First-principles data

crystal  symmetry  method  result
C₂₀H₃₆I₂N₄NiO₂  P1̄, #2  r²SCAN+rVV10  electric field gradient V_zz at Ni -11.3 ×10²¹ V/m²; Ni quadrupolar asymmetry parameter η_Q 0.97; absolute value of the nuclear quadrupole coupling constant of nickel 44.4 MHz; frequency of the uppermost Ni NQR line 25.4 MHz; electric field gradient V_zz at O -18.8 ×10²¹ V/m²; O quadrupolar asymmetry parameter η_Q 0.88
La₄TeS₃  P6₃/mmc, #194  r²SCAN+rVV10  electric field gradient V_zz at Te 5.80 ×10²¹ V/m²; Te quadrupolar asymmetry parameter η_Q 0.00
germanium selenide  Cmcm, #63  r²SCAN+rVV10  electric field gradient V_zz at Ge -9.29 ×10²¹ V/m²; Ge quadrupolar asymmetry parameter η_Q 0.02; absolute value of the nuclear quadrupole coupling constant of germanium 44.0 MHz; frequency of the uppermost Ge NQR line 7.34 MHz; electric field gradient V_zz at Se -0.32 ×10²¹ V/m²; Se quadrupolar asymmetry parameter η_Q 0.19
Pt₃RuLa₂Si₄  P4̄m2, #115  r²SCAN  electric field gradient V_zz at La 4.35 ×10²¹ V/m²; La quadrupolar asymmetry parameter η_Q 0.25; absolute value of the nuclear quadrupole coupling constant of lanthanum 21.7 MHz; frequency of the uppermost La NQR line 4.61 MHz; Ru quadrupolar asymmetry parameter η_Q 0.00
SrLi₂SiSe₄  I4̄2m, #121  r²SCAN  electric field gradient V_zz at Li 0.169 ×10²¹ V/m²; Li quadrupolar asymmetry parameter η_Q 0.00; absolute value of the nuclear quadrupole coupling constant of lithium 0.164 MHz; frequency of the uppermost Li NQR line 0.082 MHz; electric field gradient V_zz at Sr -1.14 ×10²¹ V/m²; Sr quadrupolar asymmetry parameter η_Q 0.00
CoBr₂·2H₂O  C2/m, #12  r²SCAN+U+rVV10  electric field gradient V_zz at Br -9.74 ×10²¹ V/m²; Br quadrupolar asymmetry parameter η_Q 0.50; absolute value of the nuclear quadrupole coupling constant of bromine 72.7 MHz; frequency of the uppermost Br NQR line 37.8 MHz
H₃OAsF₆  P1̄, #2  r²SCAN+rVV10  electric field gradient V_zz at As -0.44 ×10²¹ V/m²; As quadrupolar asymmetry parameter η_Q 0.36; absolute value of the nuclear quadrupole coupling constant of arsenic 3.31 MHz; frequency of the uppermost As NQR line 1.69 MHz; electric field gradient V_zz at O -15.8 ×10²¹ V/m²; O quadrupolar asymmetry parameter η_Q 0.01
ScCdKBr₆  P3̄1c, #163  r²SCAN+rVV10  electric field gradient V_zz at K -0.37 ×10²¹ V/m²; K quadrupolar asymmetry parameter η_Q 0.00; absolute value of the nuclear quadrupole coupling constant of potassium 0.544 MHz; frequency of the uppermost K NQR line 0.272 MHz; electric field gradient V_zz at Cd 0.24 ×10²¹ V/m²; Cd quadrupolar asymmetry parameter η_Q 0.00
SrSb₂  Cmm2, #35  r²SCAN+rVV10  electric field gradient V_zz at Sr -2.58 ×10²¹ V/m²; Sr quadrupolar asymmetry parameter η_Q 0.42; absolute value of the nuclear quadrupole coupling constant of strontium 19.0 MHz; frequency of the uppermost Sr NQR line 3.12 MHz
LaMg14Ni  Amm2  r²SCAN  electric field gradient V_zz at La 5.01 ×10²¹ V/m²; La quadrupolar asymmetry parameter η_Q 0.00; absolute value of the nuclear quadrupole coupling constant of lanthanum 24.9 MHz; frequency of the uppermost La NQR line 5.34 MHz; electric field gradient V_zz at Ni 2.94 ×10²¹ V/m²; Ni quadrupolar asymmetry parameter η_Q 0.56
InCu₃  Pmmn, #59  r²SCAN  electric field gradient V_zz at In -1.55 ×10²¹ V/m²; In quadrupolar asymmetry parameter η_Q 0.58; absolute value of the nuclear quadrupole coupling constant of indium 28.9 MHz; frequency of the uppermost In NQR line 4.68 MHz
LuTeAt  Pmmn  r²SCAN+rVV10  electric field gradient V_zz at At -39.1 ×10²¹ V/m²; At quadrupolar asymmetry parameter η_Q 0.01
Ru₃Ta₂Sc  P4/mmm, #123  r²SCAN  electric field gradient V_zz at Sc -0.20 ×10²¹ V/m²; Sc quadrupolar asymmetry parameter η_Q 0.00; absolute value of the nuclear quadrupole coupling constant of scandium 1.08 MHz; frequency of the uppermost Sc NQR line 0.231 MHz; electric field gradient V_zz at Ta 2.05 ×10²¹ V/m²; Ta quadrupolar asymmetry parameter η_Q 0.00
Ca₂CN₂I₂  C2/m, #12  r²SCAN+rVV10  electric field gradient V_zz at N 1.29 ×10²¹ V/m²; N quadrupolar asymmetry parameter η_Q 0.36; absolute value of the nuclear quadrupole coupling constant of nitrogen 0.636 MHz; frequency of the uppermost N NQR line 0.535 MHz; electric field gradient V_zz at I 10.3 ×10²¹ V/m²; I quadrupolar asymmetry parameter η_Q 0.23
AlCrFe₂  P4mm, #99  r²SCAN  electric field gradient V_zz at Al 1.42 ×10²¹ V/m²; Al quadrupolar asymmetry parameter η_Q 0.00; absolute value of the nuclear quadrupole coupling constant of aluminum 5.04 MHz; frequency of the uppermost Al NQR line 1.51 MHz
Ni₂EuP₂  I4/mmm, #139  r²SCAN  electric field gradient V_zz at Eu -1.76 ×10²¹ V/m²; Eu quadrupolar asymmetry parameter η_Q 0.00; absolute value of the nuclear quadrupole coupling constant of europium 38.5 MHz; frequency of the uppermost Eu NQR line 11.5 MHz; electric field gradient V_zz at Ni 1.39 ×10²¹ V/m²; Ni quadrupolar asymmetry parameter η_Q 0.00
NaSn2(PO4)3  R-3c  r²SCAN  electric field gradient V_zz at Na -0.93 ×10²¹ V/m²; Na quadrupolar asymmetry parameter η_Q 0.00; absolute value of the nuclear quadrupole coupling constant of sodium 2.34 MHz; frequency of the uppermost Na NQR line 1.17 MHz; electric field gradient V_zz at Sn -0.30 ×10²¹ V/m²; Sn quadrupolar asymmetry parameter η_Q 0.00
Zr₂Hf₂C₃  C2/m, #12  r²SCAN  electric field gradient V_zz at Hf 18.5 ×10²¹ V/m²; Hf quadrupolar asymmetry parameter η_Q 0.06; absolute value of the nuclear quadrupole coupling constant of hafnium 1510 MHz; frequency of the uppermost Hf NQR line 323 MHz; electric field gradient V_zz at Zr -8.17 ×10²¹ V/m²; Zr quadrupolar asymmetry parameter η_Q 0.36
IrAgKF₆  P312, #149  r²SCAN  electric field gradient V_zz at K 0.196 ×10²¹ V/m²; K quadrupolar asymmetry parameter η_Q 0.00; absolute value of the nuclear quadrupole coupling constant of potassium 0.286 MHz; frequency of the uppermost K NQR line 0.143 MHz; electric field gradient V_zz at Ag 5.94 ×10²¹ V/m²; Ag quadrupolar asymmetry parameter η_Q 0.00
Sc3Pt2AuIn3  P-62m  r²SCAN  electric field gradient V_zz at Sc 2.36 ×10²¹ V/m²; Sc quadrupolar asymmetry parameter η_Q 0.07; absolute value of the nuclear quadrupole coupling constant of scandium 12.5 MHz; frequency of the uppermost Sc NQR line 2.68 MHz; electric field gradient V_zz at In 11.9 ×10²¹ V/m²; In quadrupolar asymmetry parameter η_Q 0.79
Ru₄MoSc₃  R3̄m, #166  r²SCAN  electric field gradient V_zz at Mo -1.05 ×10²¹ V/m²; Mo quadrupolar asymmetry parameter η_Q 0.00; absolute value of the nuclear quadrupole coupling constant of molybdenum 0.559 MHz; frequency of the uppermost Mo NQR line 0.168 MHz
Nb₂Si  Pnma, #62  r²SCAN  electric field gradient V_zz at Si -2.19 ×10²¹ V/m²; Si quadrupolar asymmetry parameter η_Q 0.26
Yb3Pd4Ge4  Immm  r²SCAN  electric field gradient V_zz at Pd -3.88 ×10²¹ V/m²; Pd quadrupolar asymmetry parameter η_Q 0.48; absolute value of the nuclear quadrupole coupling constant of palladium 61.9 MHz; frequency of the uppermost Pd NQR line 17.8 MHz
copper(I) perrhenate  I4₁cd, #110  r²SCAN  electric field gradient V_zz at Cu -2.32 ×10²¹ V/m²; Cu quadrupolar asymmetry parameter η_Q 0.90; absolute value of the nuclear quadrupole coupling constant of copper 12.3 MHz; frequency of the uppermost Cu NQR line 6.96 MHz; electric field gradient V_zz at Re -4.34 ×10²¹ V/m²; Re quadrupolar asymmetry parameter η_Q 0.25
Zn₄Cu₄Y₃  Immm, #71  r²SCAN  electric field gradient V_zz at Zn -3.62 ×10²¹ V/m²; Zn quadrupolar asymmetry parameter η_Q 0.31; absolute value of the nuclear quadrupole coupling constant of zinc 10.7 MHz; frequency of the uppermost Zn NQR line 3.14 MHz
PdGdKO₃  C2/m, #12  r²SCAN  electric field gradient V_zz at K -1.21 ×10²¹ V/m²; K quadrupolar asymmetry parameter η_Q 0.28; absolute value of the nuclear quadrupole coupling constant of potassium 1.77 MHz; frequency of the uppermost K NQR line 0.895 MHz; electric field gradient V_zz at Gd -10.9 ×10²¹ V/m²; Gd quadrupolar asymmetry parameter η_Q 0.64
Y3Sc3ReTe2  P-62m  r²SCAN  electric field gradient V_zz at Re 19.4 ×10²¹ V/m²; Re quadrupolar asymmetry parameter η_Q 0.00; absolute value of the nuclear quadrupole coupling constant of rhenium 909 MHz; frequency of the uppermost Re NQR line 273 MHz; electric field gradient V_zz at Te -7.48 ×10²¹ V/m²; Te quadrupolar asymmetry parameter η_Q 0.00
AlCu₅La₆  Cmmm, #65  r²SCAN  electric field gradient V_zz at Al 0.70 ×10²¹ V/m²; Al quadrupolar asymmetry parameter η_Q 0.92; absolute value of the nuclear quadrupole coupling constant of aluminum 2.48 MHz; frequency of the uppermost Al NQR line 0.665 MHz
barium hexafluorogermanate  R3̄m, #166  r²SCAN  electric field gradient V_zz at Ba 2.68 ×10²¹ V/m²; Ba quadrupolar asymmetry parameter η_Q 0.00; absolute value of the nuclear quadrupole coupling constant of barium 15.3 MHz; frequency of the uppermost Ba NQR line 7.66 MHz; electric field gradient V_zz at Ge -1.09 ×10²¹ V/m²; Ge quadrupolar asymmetry parameter η_Q 0.00
AcBa₃Sb₃  Cc, #9  r²SCAN+rVV10  electric field gradient V_zz at Ac -10.5 ×10²¹ V/m²; Ac quadrupolar asymmetry parameter η_Q 0.03
GaTiRh₂  I4/mmm, #139  r²SCAN  electric field gradient V_zz at Ga -0.29 ×10²¹ V/m²; Ga quadrupolar asymmetry parameter η_Q 0.00; absolute value of the nuclear quadrupole coupling constant of gallium 1.19 MHz; frequency of the uppermost Ga NQR line 0.596 MHz
KCdCO₃F  P6̄c2, #188  r²SCAN  electric field gradient V_zz at K -2.15 ×10²¹ V/m²; K quadrupolar asymmetry parameter η_Q 0.00; absolute value of the nuclear quadrupole coupling constant of potassium 3.13 MHz; frequency of the uppermost K NQR line 1.57 MHz; electric field gradient V_zz at Cd -0.095 ×10²¹ V/m²; Cd quadrupolar asymmetry parameter η_Q 0.00